DFT results

compound & symmetry & case & functional & remark & result \\
\hline
CaAgGa3 & I-4m2 & on the lattice of CaMgGa3 & PBEsol & - & DOS near EF (about ±0.2 eV) 0.355 states/eV per atom; free-carrier plasma energy averaged over all directions 5.511 eV; basal-plane Drude plasma energy ħω_p 5.594 eV; unscreened plasma frequency along c 5.341 eV; ⟨ρλ⟩ (orientational average) 13.74 10⁻¹⁶ Ω m²; (ρλ)_ab 13.19 10⁻¹⁶ Ω m² \\
Cmcm NiB(010) on Ia-3 In2O3(110) & - & - & r2SCAN+rVV10 & - & shortest nearest-neighbor distance across the interface 2.03 angstrom; interface dipole 0.55 eV \\
(10-10) Hf6PtSe2 surface & P-62m & 19.2 Å thick film & r2SCAN+SOC & - & DOS near EF (about ±0.2 eV) 0.638 states/eV per atom \\
ZrMn6AlSn5 & P-6m2 & - & r²SCAN & - & volume scaling exponent of the magnetic moment 1.02; bulk modulus (K) 70.5 GPa \\
Sr2ZnSbAs & Cmc21 & - & r2SCAN+SOC & - & SOC-corrected r2SCAN band gap 0.39 eV \\
SrAgP & P63/mmc & Sr self-interstitial & r2SCAN with HSE06 band edges & further charges may be stable & no. of unpaired electrons for defect charge +2 0.00; no. of unpaired electrons for defect charge +1 1; no. of unpaired electrons for defect charge 0 0.00 \\
CsCl-type TiFe & - & - & vdW-DF3-opt2 & - & total magnetic moment per atom 0.00 Bohr magnetons per atom \\
SrPdGa3 & Cmcm & neutral Pd monovacancy, Pd-rich limit & r²SCAN & - & energy of formation 2.20 eV \\
Cs2RbAlSb2 & Ibam & - & r2SCAN+rVV10 & - & bulk modulus 14 GPa \\
Cu12Sn3Sb & Fmm2 & - & PBEsol & - & atomic volume 13.9 Å³/atom \\
Sr2CdZn4Sn3 & P-4m2 & - & r²SCAN & - & resistivity × MFP, worst axis 79.6 ×10⁻¹⁶ Ω m² \\
Sc5Ir6Ga & Immm & - & r²SCAN & - & C44 97.5 GPa; C55 77.4 GPa; C66 94.9 GPa \\